First-principles data

crystal & space group & theory & result \\
\hline
MgAg6Au & P4/mmm & r2SCAN meta-GGA & resistivity times mean free path along worst axis 11.9 ×10⁻¹⁶ Ω m² \\
ScMo4 & I4/m & r2SCAN meta-GGA & resistivity times mean free path along worst axis 9.81 ×10⁻¹⁶ Ω m² \\
Hf3Zr3ZnSb2 & P-62m & r2SCAN meta-GGA & resistivity times mean free path along worst axis 78.8 ×10⁻¹⁶ Ω m² \\
BaPt4Al6 & P-6m2 & r2SCAN meta-GGA & resistivity times mean free path along worst axis 29.9 ×10⁻¹⁶ Ω m² \\
TiTa2Sb & P42/mmc & r2SCAN meta-GGA & resistivity times mean free path along worst axis 15.7 ×10⁻¹⁶ Ω m² \\
YPd5As2 & Immm & r2SCAN meta-GGA & resistivity times mean free path along worst axis 21.3 ×10⁻¹⁶ Ω m² \\
CaCu4In8 & I4/mmm & r2SCAN meta-GGA & resistivity times mean free path along worst axis 17.4 ×10⁻¹⁶ Ω m² \\
La3Te2S & C2/m & r²SCAN+rVV10 & resistivity times mean free path along worst axis 82.7 ×10⁻¹⁶ Ω m² \\
PdInBi & Cmcm & r²SCAN+rVV10 & resistivity times mean free path along worst axis 21.6 ×10⁻¹⁶ Ω m² \\
RhIr2Zn3Ga3 & P-62m & r2SCAN meta-GGA & resistivity times mean free path along worst axis 19.2 ×10⁻¹⁶ Ω m² \\
Y2MgIn & P4/mmm & r2SCAN meta-GGA & resistivity times mean free path along worst axis 31.1 ×10⁻¹⁶ Ω m² \\
MgPd14Sb & P4/mmm & r2SCAN meta-GGA & resistivity times mean free path along worst axis 12.2 ×10⁻¹⁶ Ω m² \\
Y2InC & R-3m & r2SCAN meta-GGA & resistivity times mean free path along worst axis 37.5 ×10⁻¹⁶ Ω m² \\
BaNiZn2 & Cmcm & r2SCAN meta-GGA & resistivity times mean free path along worst axis 31.4 ×10⁻¹⁶ Ω m² \\
Ca3Ni7Cu2 & R-3m & r2SCAN meta-GGA & resistivity times mean free path along worst axis 22.5 ×10⁻¹⁶ Ω m²; spin polarisation of current 10 % \\
V2CoPd & P4/mmm & r2SCAN meta-GGA & resistivity times mean free path along worst axis 9.70 ×10⁻¹⁶ Ω m² \\